Calculated properties

rev-vdW-DF2 run on Ca2InPd (P4/mmm) (remark: doubtful) finished: avg. Fermi velocity v_F = 6.832 10⁵ m/s
r2SCAN+rVV10 run on indium(III) antimonide (InSb) (P4/nmm) (remark: doubtful) finished: avg. Fermi velocity v_F = 5.506 10⁵ m/s
DFT-LDA run on Au2GaMg (Fm-3m) (remark: doubtful) finished: avg. Fermi velocity v_F = 10.45 10⁵ m/s
PBEsol+D3 run on B2 lead sulphide, at p = 6 GPa finished: avg. Fermi velocity v_F = 6.146 10⁵ m/s
MS1 run on Zn2AuAl (P4/mmm), on the lattice of Ag2AuAl (remark: doubtful) finished: avg. Fermi velocity v_F = 10.58 10⁵ m/s
r2SCAN meta-GGA run on GaPdZr2 (P4/mmm) (remark: doubtful) finished: avg. Fermi velocity v_F = 3.459 10⁵ m/s
DFT-LDA run on gallium (Ga) (Cmcm), at p = 12 GPa (remark: doubtful) finished: avg. Fermi velocity v_F = 15.27 10⁵ m/s
optB88-vdW run on CaCu2Zr (P4/mmm) (remark: doubtful) finished: avg. Fermi velocity v_F = 2.912 10⁵ m/s
DFT-LDA run on MgSe2 (P-3m1) finished: avg. Fermi velocity v_F = 4.117 10⁵ m/s, energy relative to the Pa-3 phase = 406.1 meV/atom
DFT (PBEsol) run on NiPt (Pm-3m) (remark: doubtful) finished: avg. Fermi velocity v_F = 2.898 10⁵ m/s
rev-vdW-DF2 run on Ir2SiZn (P4/mmm) (remark: doubtful) finished: avg. Fermi velocity v_F = 5.888 10⁵ m/s
rSCAN run on Pd2SrZr (P4/mmm), -1.5% biaxial strain parallel to (001), zero out-of-plane strain (remark: doubtful) finished: avg. Fermi velocity v_F = 4.343 10⁵ m/s
DFT-LDA run on AuPd (I41/amd), on the lattice of PtPd (remark: doubtful) finished: avg. Fermi velocity v_F = 3.650 10⁵ m/s
rMS-RPBEl run on Ba2NaSr (F-43m) (remark: doubtful) finished: avg. Fermi velocity v_F = 2.513 10⁵ m/s
DFT (PBEsol) run on Ag3Pt (Pm-3m) finished: avg. Fermi velocity v_F = 8.173 10⁵ m/s
r2SCAN meta-GGA run on AgBiIn (R3m) (remark: doubtful) finished: avg. Fermi velocity v_F = 10.54 10⁵ m/s